First-principles data

Task: estimate the r2SCAN+rVV10 result for PmSI (space group R-3m).
Answer: electron mass m* in the basal (ab) plane 0.98 m_0 and electron mass parallel to the c-axis 10 m_0

Task: estimate the r2SCAN+U result for Ni₃(PO₄)₂ (space group Cmce, No. 64).
Answer: effective electron mass in the a direction 1.2 m_0, electron effective mass me* along the b direction 9.4 m_0 and electron mass parallel to the c-axis 24 m_0

Task: estimate the r2SCAN+rVV10 result for C₁₅H₁₆N₂O₃S (space group P-1, No. 2).
Answer: [1−10]-direction electron mass 11 m_0 and electron effective mass at 10° from [101] 47 m_0

Q: What does r2SCAN+rVV10 give for RbNa₂AgBr₄ (space group Cmcm, No. 63)?
A: The effective electron mass in the a direction is 0.34 m_0, the electron mass parallel to the c-axis is 0.40 m_0 and the electron effective mass me* along the b direction is 0.41 m_0.

Q: What does r2SCAN+U give for LaNiTeO₆ (space group C2, No. 5)?
A: The electron effective mass at 14° from [101] is 1.9 m_0, the electron effective mass me* along the b direction is 5.2 m_0 and the electron effective mass at 14° from [10−1] is 7.1 m_0.

Task: estimate the r2SCAN+rVV10 result for Pb₂HgCl₄ (space group C2/m, No. 12).
Answer: electron effective mass m* along a direction tilted 19° from the reciprocal axis a* 0.17 m_0, electron effective mass at 19° from the c axis 0.52 m_0 and electron effective mass me* along the b direction 0.56 m_0

Task: estimate the r2SCAN+rVV10 result for RbKZn₂P₂ (space group P-3m1, No. 164).
Answer: electron mass m* in the basal (ab) plane 0.41 m_0 and electron mass parallel to the c-axis 0.63 m_0

Task: estimate the r2SCAN+U result for Cs₂Rb₄ZnFeO₅ (space group Cm, No. 8).
Answer: electron effective mass at 3° from [10−1] 0.57 m_0 and effective mass of electrons in the plane perpendicular to that direction 0.42 m_0

Q: What does r2SCAN give for CaTi₂F₁₀ (space group C2, No. 5)?
A: The electron mass parallel to the c-axis is 4.9 m_0.

Q: What does r2SCAN give for BaCaZr2O6 (space group Cmmm)?
A: The electron mass parallel to the c-axis is 0.39 m_0, the effective electron mass in the a direction is 0.45 m_0 and the electron effective mass me* along the b direction is 1.8 m_0.

Task: estimate the r2SCAN+rVV10 result for AcHTe (space group P-6m2, No. 187).
Answer: electron mass m* in the basal (ab) plane 0.23 m_0 and electron mass parallel to the c-axis 0.51 m_0

Task: estimate the r2SCAN result for FrAl₂F₇ (space group P2/m, No. 10).
Answer: electron effective mass me* along the b direction 0.44 m_0, [101]-direction electron mass 0.47 m_0 and electron effective mass at 13° from [10−1] 0.53 m_0